DFT results

Crystal, Space group, Method, Result
SrBeH₄, "I4₁/amd, No. 141", r2SCAN+rVV10, volume 10.5 Å³ per atom
BaNdBi₆, "Fm3̄m, No. 225", r2SCAN+rVV10, density 10.04 g/cm³; states at Fermi level 0.49 per eV per atom